[r²SCAN] LaScPd6 [P4/mmm]: energy above the hull (EAH) = 9 meV atom⁻¹, cohesive energy (E_coh) = 4.90 eV/atom, total DOS at the Fermi energy = 0.29 per eV per atom, γ_bare = 5.36 mJ/(mol K²), calculated density = 9.98 g cm⁻³
[r²SCAN] ZrPd5Au6 [Immm]: energy above the hull (EAH) = 44 meV atom⁻¹, cohesive energy (E_coh) = 4.21 eV/atom, total DOS at the Fermi energy = 0.40 per eV per atom, γ_bare = 11.2 mJ/(mol K²), calculated density = 15.07 g cm⁻³, ΔE_f with SOC = -0.326 eV/atom
[r²SCAN] Co5Si2B [I4/mcm]: energy above the hull (EAH) = 27 meV atom⁻¹, cohesive energy (E_coh) = 5.19 eV/atom, total DOS at the Fermi energy = 0.46 per eV per atom, γ_bare = 8.64 mJ/(mol K²), calculated density = 7.56 g cm⁻³
[r²SCAN] Ti2BiSe [P21/c]: energy above the hull (EAH) = 42 meV atom⁻¹, cohesive energy (E_coh) = 4.26 eV/atom, total DOS at the Fermi energy = 0.25 per eV per atom, γ_bare = 2.36 mJ/(mol K²), calculated density = 7.73 g cm⁻³, ΔE_f with SOC = -0.704 eV/atom
[r²SCAN] Cu4Zn3 [No. 71]: energy above the hull (EAH) = 7 meV atom⁻¹, cohesive energy (E_coh) = 2.95 eV/atom, total DOS at the Fermi energy = 0.26 per eV per atom, γ_bare = 4.20 mJ/(mol K²), calculated density = 8.69 g cm⁻³
[r²SCAN] AuRh3Zn4 [No. 47]: energy above the hull (EAH) = 7 meV atom⁻¹, cohesive energy (E_coh) = 3.64 eV/atom, total DOS at the Fermi energy = 0.29 per eV per atom, γ_bare = 5.44 mJ/(mol K²), calculated density = 11.56 g cm⁻³, ΔE_f with SOC = -0.436 eV/atom
[r²SCAN] Ag4Ca2In3 [No. 64]: energy above the hull (EAH) = 45 meV atom⁻¹, cohesive energy (E_coh) = 2.84 eV/atom, total DOS at the Fermi energy = 0.39 per eV per atom, γ_bare = 8.28 mJ/(mol K²), calculated density = 6.88 g cm⁻³
[r²SCAN] MnMoTaW [No. 216]: energy above the hull (EAH) = 129 meV atom⁻¹, cohesive energy (E_coh) = 6.19 eV/atom, total DOS at the Fermi energy = 0.31 per eV per atom, γ_bare = 2.92 mJ/(mol K²), calculated density = 14.33 g cm⁻³, ΔE_f with SOC = 0.005 eV/atom
[r²SCAN] Ga2HfMgRh2 [No. 164]: energy above the hull (EAH) = 101 meV atom⁻¹, cohesive energy (E_coh) = 4.75 eV/atom, total DOS at the Fermi energy = 0.53 per eV per atom, γ_bare = 7.50 mJ/(mol K²), calculated density = 9.46 g cm⁻³, ΔE_f with SOC = -0.646 eV/atom
[r²SCAN] Bi2LiO6Pt [No. 14]: energy above the hull (EAH) = 24 meV atom⁻¹, cohesive energy (E_coh) = 4.09 eV/atom, total DOS at the Fermi energy = 0.42 per eV per atom, γ_bare = 9.9 mJ/(mol K²), calculated density = 9.56 g cm⁻³, ΔE_f with SOC = -1.121 eV/atom
[r²SCAN] Ni8Pt [No. 139]: energy above the hull (EAH) = 8 meV atom⁻¹, cohesive energy (E_coh) = 4.80 eV/atom, total DOS at the Fermi energy = 1.19 per eV per atom, γ_bare = 25.20 mJ/(mol K²), calculated density = 11.02 g cm⁻³, ΔE_f with SOC = -0.030 eV/atom
[r2SCAN+U] Tl2PbNiO6 [C2]: energy above the hull (EAH) = 60 meV atom⁻¹, total DOS at the Fermi energy = 0.04 per eV per atom, γ_bare = 0.9 mJ/(mol K²), calculated density = 9.93 g cm⁻³, ΔE_f with SOC = -0.908 eV/atom
[r2SCAN+rVV10] Ca2LaYTe4 [P2/m]: energy above the hull (EAH) = 43 meV atom⁻¹, cohesive energy (E_coh) = 4.65 eV/atom, total DOS at the Fermi energy = 0.46 per eV per atom, γ_bare = 8.64 mJ/(mol K²), calculated density = 5.41 g cm⁻³, ΔE_f with SOC = -1.768 eV/atom
[r²SCAN] AlCo2Dy2 [No. 71]: energy above the hull (EAH) = 6 meV atom⁻¹, total DOS at the Fermi energy = 0.71 per eV per atom, γ_bare = 8.30 mJ/(mol K²), calculated density = 8.44 g cm⁻³, μ_net without 4f moments = 0.00 μB per formula unit
[r²SCAN] BeCdZr [No. 63]: energy above the hull (EAH) = 7 meV atom⁻¹, cohesive energy (E_coh) = 3.71 eV/atom, total DOS at the Fermi energy = 0.36 per eV per atom, γ_bare = 2.52 mJ/(mol K²), calculated density = 6.76 g cm⁻³
[r2SCAN+rVV10] CuTaTe3 [No. 62]: energy above the hull (EAH) = 14 meV atom⁻¹, cohesive energy (E_coh) = 4.32 eV/atom, total DOS at the Fermi energy = 0.13 per eV per atom, γ_bare = 1.55 mJ/(mol K²), calculated density = 7.95 g cm⁻³, ΔE_f with SOC = -0.319 eV/atom